DFT results

CaMg2Sb2 (10-11) with a KCl (100) overlayer by r2SCAN+rVV10 → ideal work of separation 0.405 J/m², shortest distance across the interface 2.52 Å, interface dipole (ID) -1.54 eV
Xe (111) with a Sb2Te3 (0001) overlayer by r2SCAN+rVV10 → ideal work of separation 0.17 J/m², shortest distance across the interface 4.38 Å, interface dipole (ID) 0.13 eV
SrCaSn (100) with a BaTe (100) overlayer by r2SCAN+rVV10 → ideal work of separation 0.750 J/m², shortest distance across the interface 3.14 Å, interface dipole (ID) 0.345 eV
AgMg(110) on NbB(111) (CrB structure) by r2SCAN+rVV10 → ideal work of separation 2.68 J/m², work of adhesion Wad (at most 2γ_metal) 2.18 J/m², contact angle 0 degrees, interfacial spacing d 2.07 Å
Ru(0001) on HfGeO4(001) (scheelite structure) by r2SCAN+rVV10 (remark: this method failed a lab check: a work of adhesion's change between two substrates) → ideal work of separation 1.70 J/m², work of adhesion Wad (at most 2γ_metal) 1.70 J/m², contact angle 118 degrees
SrZn2As2 (10-11) with a CaCd2P2 (10-11) overlayer by r2SCAN+rVV10 → ideal work of separation 1.25 J/m², shortest distance across the interface 2.45 Å, interface dipole (ID) 0.09 eV
ScAlN2 (110) [wurtzite (10-10)] with an AlAsO4 (01-12) overlayer by r2SCAN+rVV10 → ideal work of separation 2.23 J/m², shortest distance across the interface 1.75 Å, interface dipole (ID) 0.69 eV
BaAl2O4 (0001) with an ε-GaSe (0001) overlayer by r2SCAN+rVV10 → ideal work of separation 0.33 J/m², shortest distance across the interface 2.89 Å, interface dipole (ID) -0.45 eV
InSb (100) with a SrHCl (001) overlayer by r2SCAN+rVV10 → ideal work of separation 0.20 J/m², shortest distance across the interface 2.98 Å, interface dipole (ID) -0.06 eV
I-42d CuInS2(101) on Pnnm FeAs2(001) by r2SCAN+rVV10 → ideal work of separation 1.41 J/m², shortest distance across the interface 2.20 Å, interface dipole (ID) 0.527 eV
Au (111)/MoN-terminated MoN (11−20) by r2SCAN+rVV10 → ideal work of separation 2.28 J/m², work of adhesion Wad (at most 2γ_metal) 2.28 J/m², contact angle 30.2 degrees, interfacial spacing d 2.42 Å
YInO3 (10-10) with a Zn2SnO4 (001) [spinel (100)] overlayer by r2SCAN+rVV10 → ideal work of separation 1.73 J/m², shortest distance across the interface 1.94 Å, interface dipole (ID) 0.13 eV
In (101)/VN (001) by r2SCAN+rVV10 → ideal work of separation 0.99 J/m², work of adhesion Wad (at most 2γ_metal) 0.99 J/m², contact angle 24 degrees, interfacial spacing d 2.66 Å
AlP (111)A with an OsP2 (010) overlayer by r2SCAN+rVV10 → ideal work of separation 1.73 J/m², shortest distance across the interface 2.25 Å, interface dipole (ID) -0.35 eV
hexagonal MoTe2 (0001) with a LuNiSb (110) overlayer by r2SCAN+rVV10 → ideal work of separation 0.783 J/m², shortest distance across the interface 2.52 Å, interface dipole (ID) -0.393 eV
InGaN2 (010) [wurtzite (10-10)] with a Ni (111) overlayer by r2SCAN+rVV10 (remark: this method failed a lab check: work of separation) → ideal work of separation 2.58 J/m²